Computed values

According to DFT-r2SCAN, NbSiP in P4/nmm has a ΔE_hull of 16 meV/atom, a cohesive energy of 5.55 eV/atom, a DOS at the Fermi level of 0.23 per eV per atom, a bare Sommerfeld coefficient of 1.59 mJ/(mol K²) and a crystallographic density Dx of 5.54 g/cc. At the DFT-r2SCAN level, Hg2ZnS3 in Cmc2_1 shows an isochoric heat capacity CV at T = 50 K of 56.4 J/(mol K), an isochoric heat capacity CV at T = 100 K of 93.0 J/(mol K), an isochoric heat capacity CV at T = 200 K of 128.4 J/(mol K), an isochoric heat capacity CV at T = 298 K of 139.2 J/(mol K), an isochoric heat capacity CV at T = 600 K of 147.0 J/(mol K) and an isochoric heat capacity CV at T = 1000 K of 148.8 J/(mol K). According to DFT-r2SCAN, MgInGa3 in P2_1/c has a ΔE_hull of 73 meV/atom, a cohesive energy of 2.55 eV/atom, a DOS at the Fermi level of 0.31 per eV per atom, a bare Sommerfeld coefficient of 3.65 mJ/(mol K²) and a crystallographic density Dx of 5.58 g/cc. At the PBEsol+DMFT level, Sr2Rh3Zn in R-3m shows a Sommerfeld parameter γ of 9.138 mJ/(mol K²). According to DFT-r2SCAN, Hf2TaSi2 in P4/mbm has a ΔE_hull of 0.0 meV/atom, a cohesive energy of 6.84 eV/atom, a DOS at the Fermi level of 0.31 per eV per atom, a bare Sommerfeld coefficient of 3.70 mJ/(mol K²), a crystallographic density Dx of 11.54 g/cc and a spin-orbit-corrected formation energy per atom of -0.845 eV/atom. At the DFT-r2SCAN level, CaGa in Cmcm shows an isochoric heat capacity CV at T = 50 K of 18.0 J/(mol K), an isochoric heat capacity CV at T = 100 K of 36.4 J/(mol K), an isochoric heat capacity CV at T = 200 K of 45.8 J/(mol K), an isochoric heat capacity CV at T = 298 K of 48.0 J/(mol K), an isochoric heat capacity CV at T = 600 K of 49.4 J/(mol K) and an isochoric heat capacity CV at T = 1000 K of 49.8 J/(mol K). At the DFT-r2SCAN level, MgPtO3 in R3c shows an isochoric heat capacity CV at T = 50 K of 8.5 J/(mol K), an isochoric heat capacity CV at T = 100 K of 27.5 J/(mol K), an isochoric heat capacity CV at T = 200 K of 66.0 J/(mol K), an isochoric heat capacity CV at T = 298 K of 89.5 J/(mol K), an isochoric heat capacity CV at T = 600 K of 114.0 J/(mol K) and an isochoric heat capacity CV at T = 1000 K of 120.5 J/(mol K). According to PBEsol+DMFT, HfTiVN3 in Imm2 has a Sommerfeld parameter γ of 27.960 mJ/(mol K²). At the DFT-r2SCAN level, CaNi2Sb2 in C2/m shows a ΔE_hull of 21 meV/atom, a cohesive energy of 3.83 eV/atom, a DOS at the Fermi level of 0.47 per eV per atom, a bare Sommerfeld coefficient of 5.50 mJ/(mol K²), a crystallographic density Dx of 6.60 g/cc and a spin-orbit-corrected formation energy per atom of -0.527 eV/atom. At the DFT-r2SCAN level, KLi6BiO6 in R-3m shows a vibrational contribution to the entropy at 50 K of 14 J/(mol K), a vibrational contribution to the entropy at 100 K of 49 J/(mol K), a vibrational contribution to the entropy at 200 K of 141 J/(mol K), a vibrational contribution to the entropy at 298 K of 232 J/(mol K), a vibrational contribution to the entropy at 600 K of 440 J/(mol K) and a vibrational contribution to the entropy at 1000 K of 609 J/(mol K). At the DFT-r2SCAN level, Na2PdF4 in P2_1/c shows an isochoric heat capacity CV at T = 50 K of 32.9 J/(mol K), an isochoric heat capacity CV at T = 100 K of 81.2 J/(mol K), an isochoric heat capacity CV at T = 200 K of 132.3 J/(mol K), an isochoric heat capacity CV at T = 298 K of 151.9 J/(mol K), an isochoric heat capacity CV at T = 600 K of 168.0 J/(mol K) and an isochoric heat capacity CV at T = 1000 K of 172.2 J/(mol K). According to DFT-r2SCAN, BaPt5Si12 in C2/m has a ΔE_hull of 9 meV/atom, a cohesive energy of 5.31 eV/atom, a DOS at the Fermi level of 0.17 per eV per atom, a bare Sommerfeld coefficient of 7.2 mJ/(mol K²), a crystallographic density Dx of 7.87 g/cc and a spin-orbit-corrected formation energy per atom of -0.506 eV/atom. According to PBEsol+DMFT, L12 NbAl3 has a Sommerfeld parameter γ of 5.592 mJ/(mol K²). According to DFT-r2SCAN, Rh2PtSn4 in C2/m has a ΔE_hull of 62 meV/atom, a cohesive energy of 4.66 eV/atom, a DOS at the Fermi level of 0.33 per eV per atom, a bare Sommerfeld coefficient of 5.46 mJ/(mol K²), a crystallographic density Dx of 10.18 g/cc and a spin-orbit-corrected formation energy per atom of -0.421 eV/atom. According to DFT-r2SCAN, Co5NiGa6 in Cmmm has a ΔE_hull of 9 meV/atom, a cohesive energy of 4.00 eV/atom, a DOS at the Fermi level of 0.24 per eV per atom, a bare Sommerfeld coefficient of 6.8 mJ/(mol K²) and a crystallographic density Dx of 9.08 g/cc. At the PET-MAD, by thermodynamic integration level, MgSi in P2_1/m shows a m.p. (universal ML force field) of 958 K, a uMLIP-predicted latent heat of melting of 29.8 kJ/mol and a volume change on fusion calculated with a universal interatomic potential of 4.4 %.